Q: What does r2SCAN meta-GGA give for Ca2InGa2 (space group Cmmm)?
A: The reflectance (450 nm) is 51 %, the reflectance (550 nm) is 64 %, the reflectance (633 nm) is 62 % and the reflectance (650 nm) is 62 %.

Q: What does r2SCAN meta-GGA give for tetragonal Nb2YSi2 (space group I4/mmm)?
A: The reflectance (450 nm) is 51 %, the reflectance (550 nm) is 53 %, the reflectance (633 nm) is 54 % and the reflectance (650 nm) is 54 %.

Q: What does r2SCAN meta-GGA give for tetragonal Ga4Rh5Mg (space group P4/mmm)?
A: The reflectance (450 nm) is 48 %, the reflectance (550 nm) is 50 %, the reflectance (633 nm) is 49 % and the reflectance (650 nm) is 49 %.

Task: estimate the r2SCAN meta-GGA result for ScRh5Al4 (space group P4/mmm).
Answer: reflectance (450 nm) 46 %, reflectance (550 nm) 46 %, reflectance (633 nm) 49 % and reflectance (650 nm) 49 %

Q: What does r2SCAN meta-GGA give for orthorhombic Ga2AuAg5 (space group Immm)?
A: The reflectance (450 nm) is 69 %, the reflectance (550 nm) is 71 %, the reflectance (633 nm) is 75 % and the reflectance (650 nm) is 75 %.

Q: What does r2SCAN+rVV10 give for CaLa2O2 (space group I4/mmm)?
A: The reflectance (450 nm) is 13 %, the reflectance (550 nm) is 23 %, the reflectance (633 nm) is 36 % and the reflectance (650 nm) is 39 %.

Q: What does r2SCAN meta-GGA give for HfPd4Zn2Ga (space group P4/mmm)?
A: The reflectance (450 nm) is 45 %, the reflectance (550 nm) is 40 %, the reflectance (633 nm) is 43 % and the reflectance (650 nm) is 46 %.

Task: estimate the r2SCAN meta-GGA result for La2Rh3AlSi4 (space group P-4m2).
Answer: reflectance (450 nm) 44 %, reflectance (550 nm) 45 %, reflectance (633 nm) 45 % and reflectance (650 nm) 48 %

Task: estimate the r2SCAN meta-GGA result for 5H-AlCaSi.
Answer: reflectance (450 nm) 42 %, reflectance (550 nm) 41 %, reflectance (633 nm) 39 % and reflectance (650 nm) 40 %

Task: estimate the r2SCAN meta-GGA result for orthorhombic AlZnIrCa (space group Cmc2_1).
Answer: reflectance (450 nm) 52 %, reflectance (550 nm) 56 %, reflectance (633 nm) 53 % and reflectance (650 nm) 53 %